{"compound": "Pb3Sr2GeSb3As", "space_group": "Cm, No. 8", "method": "GGA-PBEsol", "unit-cell volume [Å³]": 618.8, "number of atoms in the cell": 20, "volume per atom [Å³]": 30.94}
{"compound": "AlScLi2O4", "space_group": "P-3m1, No. 164", "method": "rigid-ion Morse (force field)", "unit-cell volume [Å³]": 91.70, "number of formula units Z": 1}
{"compound": "ScGe2SbSe5", "space_group": "P3m1, No. 156", "method": "DFT-LDA", "unit-cell volume [Å³]": 203.2, "number of atoms in the cell": 9}
{"compound": "paramontroseite VO2", "space_group": "Pnma", "method": "r2SCAN+rVV10", "unit-cell volume [Å³]": 123.8, "number of atoms in the cell": 12, "volume per atom [Å³]": 10.31}
{"compound": "CrTlLi4O4", "space_group": "Fmm2, No. 42", "method": "PBE+U", "unit-cell volume (Z = 4) [Å³]": 496.0}
{"compound": "Zn2Ni2SbAs", "space_group": "P4mm, No. 99", "method": "GGA-PBE", "unit cell volume (6 atoms) [Å³]": 92.14}
{"compound": "CuBaF5", "space_group": "Imma, No. 74", "method": "r²SCAN", "unit cell volume (Z = 4) [Å³]": 426.4}
{"compound": "SiS2", "space_group": "C2/m, No. 12", "method": "PET-OMat-S+D3(BJ) (machine-learned potential)", "unit-cell volume (Z = 6) [Å³]": 303.1, "volume per atom [Å³]": 16.84}
{"compound": "LaNbSe4", "space_group": "I41/a", "method": "MACE-MPA-0 (machine-learned potential)", "unit cell volume [Å³]": 692.9, "number of formula units Z": 4}
{"compound": "Li5NaAs2", "space_group": "P4/mmm, No. 123", "method": "r²SCAN", "unit cell volume (8 atoms) [Å³]": 122.6}
{"compound": "AlGa4N5", "space_group": "I-4, No. 82", "method": "GFN1-xTB (tight binding)", "cell volume [Å³]": 255.7, "number of formula units Z": 2}
{"compound": "BaC6", "space_group": "P63/mmc", "method": "r2SCAN+rVV10", "unit cell volume (14 atoms) [Å³]": 170.0}